| Compound | Symmetry | Functional | Remark | RPA stabilisation of the most favourable antiparallel state with respect to the ferromagnet [meV per magnetic atom] |
|---|---|---|---|---|
| monoclinic MgCo$_{4}$(TeO$_{3}$)$_{4}$Br$_{2}$ | C2/c, no. 15 | derived from the RPA on the spins' coupling (on r2SCAN+U's orbitals) | too small to rank the orders | 4.2 |